First-principles data

Crystal  Space group  Case  Theory  Result
alpha-lanthanum metaborate  -  N-on-O substitution, 8f site at (0.11, 0.11, 0.72)  r²SCAN with HSE06 band edges  zero phonon line (electron capture at charge 0) 4.79 eV; relaxation energy (electron capture at charge 0) 1.41 eV; mean phonon energy (electron capture at charge 0) 95 meV; emission peak if radiative (electron capture at charge 0) 3.38 eV; emission width at 300 K (electron capture at charge 0) 0.88 eV
tetragonal IrK2Cl2Br4  #139  -  r2SCAN meta-GGA  energy of formation -1.27 eV/atom
tetragonal Ru4MgSr10O20  #87  -  r2SCAN meta-GGA  rms displacement at 298 K (O, c) 0.087 Å; rms displacement at 298 K (O, perpendicular to c) 0.092 Å
tetragonal AuPd6Sb  #123  -  r2SCAN meta-GGA  unscreened plasma energy of free electrons 4.68 eV; least unscreened plasma energy over polarisations 4.63 eV; plasmonic quality −ε1/ε2 at 633 nm 0.45; sunlight absorbed by an opaque piece 35 %; daylight through a 10 nm film 25 %; width of hyperbolic range 0.00 eV
La2Y  Cmcm  spin-orbit: if heavy  r2SCAN meta-GGA  logarithmic mean energy of the phonons that couple in r2SCAN, with any correction for spin-orbit coupling 6.7 meV; London penetration depth without defects in r2SCAN, with any correction for spin-orbit coupling 114 nm; coherence length without defects in r2SCAN, with any correction for spin-orbit coupling 21 nm; spread of the superconducting gap over the Fermi surface in r2SCAN, with any correction for spin-orbit coupling 24 %; product of λ and the phonons' mean square energy in r2SCAN, with any correction for spin-orbit coupling 75 meV²
orthorhombic SnGa4ZnBeGeP8  #31  (110) face  r2SCAN meta-GGA  surface energy 0.79 J/m2
tetragonal TlCaCsF4  #107  -  HSE06 hybrid DFT  energy of formation -3.01 eV/atom
monoclinic MgNa4TeO6  #5  vacancy on the Mg sublattice  r²SCAN with HSE06 band edges  unpaired electrons (charge -1) 1; unpaired electrons (charge -2) 0.00
rhombohedral ZrPbSc2O6  #146  -  r2SCAN meta-GGA  lattice constant a 5.576 Å; lattice constant c 14.65 Å; density 6.117 g/cm³; mean distance to the nearest neighbour 2.111 Å
orthorhombic ordered In0.5Al0.5N  #33  C-on-N substitution, Wyckoff position 4a at (0.1, 0.15, 0.41), chemical potentials set by the host's decomposition phases  r²SCAN with HSE06 band edges  formation energy with Fermi level at valence band top (charge +2) 2.86 eV; formation energy with Fermi level at valence band top (charge +1) 3.08 eV; formation energy with Fermi level at valence band top (charge 0) 3.92 eV; formation energy with Fermi level at valence band top (charge -1) 5.38 eV
monoclinic La6C2N  #12  -  r²SCAN+rVV10  nearest neighbours (La–N) 2.52 Å; nearest neighbours (La–C) 2.57 Å
hexagonal AgBaP  #194  -  DFT (PBEsol)  lowest optical phonon at the zone centre (negative if imaginary) 69.77 cm⁻¹